Simulation summary

NiAs-type nickel(II) telluride (P63/mmc) by DFT (PBEsol) -> volume of the conventional unit cell (4 atoms) 70.73 Å³
BST50 (P4/mmm) by CHGNet 0.3.0 (machine-learned potential) -> volume of the conventional unit cell (10 atoms) 127.0 Å³
NbCoGe (Pnma) by DFT (r2SCAN) -> volume of the conventional unit cell (12 atoms) 167.9 Å³
Mn2Ge2STe3 (R3m) by hybrid DFT (HSE06) (remark: not the ground state) -> volume of the conventional unit cell (hexagonal axes) 583.5 Å³, number of formula units Z 3
CsHgInF6 (P312) by DFT (r2SCAN) -> volume of the conventional unit cell 193.5 Å³, number of atoms in the cell 9, volume per atom 21.49 Å³
LaZr (Pm-3m) by PET-MAD-S 1.6 (machine-learned potential) -> volume of the conventional unit cell (2 atoms) 56.21 Å³
Pb2InSbTe4 (R-3m) by r2SCAN+rVV10 -> volume of the conventional unit cell (hexagonal axes) 796.1 Å³, number of formula units Z 3, volume per atom 33.17 Å³
MgSc5N6 (C2/m) by PET-OMAD-S (machine-learned potential) -> volume of the conventional unit cell (Z = 2) 265.7 Å³
LiAl3As2Te2 (P-4m2) by DFT (r2SCAN) -> volume of the conventional unit cell (8 atoms) 208.6 Å³
cubic diamond (carbon) by hybrid DFT (HSE06) -> volume of the conventional unit cell (8 atoms) 44.56 Å³
alpha-cristobalite germania (P41212) by r2SCAN+D3(BJ)-ATM -> volume of the conventional unit cell 171.6 Å³, number of formula units Z 4, volume per atom 14.30 Å³
InGaGe (P63/mmc) by PET-OMat-S (machine-learned potential) (remark: doubtful: it relaxed to a cell whose proportions differ from the given one's by over 8%) -> volume of the conventional unit cell 149.7 Å³, number of formula units Z 2
Sn2Zn4SeTe5 (P3m1) by DFT (r2SCAN) -> volume of the conventional unit cell 304.9 Å³, number of atoms in the cell 12, volume per atom 25.41 Å³
BaAl2HfO6 (R32) by PET-OMAD-S (machine-learned potential) -> volume of the conventional unit cell (hexagonal axes) 322.7 Å³, number of formula units Z 3
Nb6AgHg3 (Amm2) by DFT (r2SCAN) -> volume of the conventional unit cell (20 atoms) 375.7 Å³, volume per atom 18.78 Å³
Na4MgMoN4 (I222) by DFT (r2SCAN) -> volume of the conventional unit cell (20 atoms) 294.6 Å³, volume per atom 14.73 Å³